Calculated properties

Ba2Cu3 [R-3m] by DFT-PBEsol -> volume of the unit cell (hexagonal axes, Z = 3) 407.4 Å³, volume per atom 27.16 Å³
triclinic C6H5ClN2 [P-1, #2] by r2SCAN+D3(BJ) -> volume of the unit cell (28 atoms) 316.4 Å³
tetragonal Ta5W [P4/mmm, #123] by DFT (LDA) -> volume of the unit cell 100.5 Å³, number of formula units Z 1
TiSe2 [Pbcn] by DFT-r2SCAN -> volume of the unit cell (12 atoms) 265.4 Å³
cubic Ru2SiV [Fm-3m, #225] by LAK -> volume of the unit cell 211.5 Å³, number of atoms in the cell 16
Au3Ag3Sn2 [Pmm2] by DFT-PBEsol -> volume of the unit cell 146.5 Å³, number of formula units Z 1
orthorhombic AgIn [Cmcm, #63] by HISS+SOC -> volume of the unit cell 167.2 Å³, number of formula units Z 4, volume per atom 20.90 Å³
orthorhombic Cd3Se4Sn [Cmmm, #65] by PET-OMat-S (machine-learned potential) -> volume of the unit cell 395.5 Å³, number of atoms in the cell 16